First-principles data

Formula, Case, Functional, Remark, Shift of the electron barrier (doped less clean) [eV]
Se in place of P at the interface of TiN(001) on InP(001), 1.43×10¹⁴ per cm², HSE, the Fermi level reaches a band edge; a coarse k-mesh; a lone dopant may differ; an idealized interface; the same calculation in r2SCAN failed its lab check on Si and Ge, 0.25